vdW-DF3-opt2 gives Th3P4-type La3Se4 a volume of the conventional unit cell of 733.9 Å³ and a number of atoms in the cell of 28. r2SCAN-L predicts that ordered Cs1.5K0.5Se in P-4m2, No. 115 has a unit cell volume (6 atoms) of 280.9 Å³. DFT-LDA gives LaOs2Hg2C in P4/mmm, No. 123 a volume of the conventional unit cell (Z = 1) of 105.2 Å³ and a volume per atom of 17.54 Å³. DFT (PBEsol) predicts that cubic NdAlO3 (remark: not the ground state) has a cell volume (Z = 1) of 51.46 Å³ and a volume per atom of 10.29 Å³. PET-OMAD-S (machine-learned potential) gives InGa3Al3Sb7 in R3m, No. 160 a unit cell volume (hexagonal axes, 42 atoms) of 1245 Å³. GFN1-xTB (tight binding) predicts that Sn2PbSi5 in Pm, No. 6 has a conventional cell volume of 211.9 Å³, a number of atoms in the cell of 8 and a volume per atom of 26.49 Å³. DFT (PBEsol) gives CoIr2 in P-3m1, No. 164 a unit cell volume (Z = 1) of 39.05 Å³. PET-MAD-S 1.6 (machine-learned potential) predicts that Hg4S3Te in Amm2, No. 38 has a conventional cell volume of 454.1 Å³ and a number of formula units Z of 2. SevenNet-0+D3(BJ) (machine-learned potential) predicts that CdPbCl6 in R-3, No. 148 has a cell volume V (hexagonal axes) of 622.7 Å³ and a number of atoms in the cell of 24. DFT (PBEsol) gives YBaCuFeO5 in P4mm, No. 99 a cell volume of 112.1 Å³ and a number of formula units Z of 1. MACE-MPA-0 (machine-learned potential) gives Al3NSb2 in P3m1, No. 156 (remark: doubtful: it relaxed to a cell whose proportions differ from the given one's by over 8%) a unit cell volume of 130.0 Å³, a number of formula units Z of 1 and a volume per atom of 21.67 Å³. DFT (r2SCAN) gives LaRhTe in R3m, No. 160 a cell volume (hexagonal axes, 27 atoms) of 677.7 Å³. r2SCAN+D4 predicts that SbPO4 in I4_1, No. 80 has a unit-cell volume (24 atoms) of 289.2 Å³. DFT (r2SCAN) gives WC-type MoC a conventional cell volume (Z = 1) of 20.65 Å³ and a volume per atom of 10.32 Å³. PBE+D3 predicts that ulexite (NaCaB5O6(OH)6·5H2O) has a conventional cell volume of 670.4 Å³, a number of formula units Z of 2 and a volume per atom of 8.380 Å³. rev-vdW-DF2 gives Nb in Im-3m, No. 229 a volume of the conventional unit cell of 36.04 Å³ and a number of atoms in the cell of 2. DFT (PBEsol) predicts that MnFe2In3 in Cmmm, No. 65 has a conventional cell volume (Z = 2) of 192.2 Å³ and a volume per atom of 16.02 Å³. DFT-LDA gives AgGaSSe in Amm2, No. 38 a unit cell volume (8 atoms) of 157.6 Å³. SevenNet-0 (machine-learned potential) predicts that V4HfSiN2 in P-6m2 has a unit cell volume (Z = 1) of 99.63 Å³. SevenNet-0 (machine-learned potential) predicts that K2TlCl3 in Immm, No. 71 has a volume of the unit cell of 396.2 Å³, a number of atoms in the cell of 12 and a volume per atom of 33.01 Å³. PET-OMat-S+D3(BJ) (machine-learned potential) gives Bi4Te3 in R-3m, No. 166 a unit cell volume (hexagonal axes, 42 atoms) of 1425 Å³. MACE-MPA-0+D3(BJ) (machine-learned potential) predicts that Pb2ZrHfO6 in Pmm2, No. 25 has a unit cell volume of 146.2 Å³ and a number of atoms in the cell of 10. DFT (r2SCAN) predicts that Yb2Te4SO14 in P-1 has a cell volume of 595.1 Å³ and a number of formula units Z of 2. DFT (PBEsol) predicts that TaNbWCo9 in R3m, No. 160 has a cell volume V (hexagonal axes) of 409.5 Å³ and a number of formula units Z of 3.